Calculated properties

At the r²SCAN level, intermetallic Mg3In4Ga (space group C2/m) shows a density of states at the Fermi level of 0.37 per eV per atom.

According to r²SCAN, intermetallic Hf3TiRu2 (space group P4/mmm) has a density of states at the Fermi level of 0.68 per eV per atom.